First-principles data

We ran GGA-PBEsol on the (110) surface of Rb5Cl4I (space group I4/mmm) (10.1 Å film) and found that its surface ionization energy is 5.5 eV.
When the (11-20) surface of Cs2 F6 Pb1 (space group No. 164) (12.8 Å thick) is calculated with HSE06 hybrid DFT, the surface ionization energy is 9.4 eV.
When the (101) surface of ordered Mg0.5Cd0.5Te (space group No. 6) (terminated by CdTe (out of MgCdTe2) over MgCdTe2, from the bulk band edges) is calculated with r2SCAN+rVV10, the surface ionization energy is 5.1 eV.
When a two-dimensional (2D) nanosheet of Al1 Ga1 S1 Se1 is calculated with r2SCAN-L (remark: doubtful), the ionization energy is 5.6 eV.
We ran r2SCAN meta-GGA on the (101) surface of Al8O5(BO4)(BO3)3 (space group C2/m) (ending in 2 O over O, half a plane of Al2O2B4, Al and 2 O, from the bulk band edges) and found that its surface ionization energy is 8.1 eV.
When the (010) surface of ordered K0.75Li0.25Ge (space group No. 62) is calculated with r2SCAN meta-GGA, the surface ionization energy is 2.6 eV.
When the (110) surface of B1 Ba1 La1 S4 (space group No. 11) (terminated by B over half a layer of S and S, from the bulk band edges) is calculated with r2SCAN meta-GGA, the surface ionization energy is 6.1 eV.
When the (011) surface of potassium monophosphide (space group No. 19) (terminated by K over K and K, from the bulk band edges) is calculated with r2SCAN+rVV10, the surface ionization energy is 1.9 eV.